First-principles data

ScBr3 (scandium(III) bromide) [#148]; r2SCAN+rVV10; energy cost of exfoliation per unit area (ΔE_exf) 11.9 meV/Å²; E_exf per atom 57 meV per atom; monolayer ionization potential 7.59 eV; electron affinity (EA) of a single layer 4.14 eV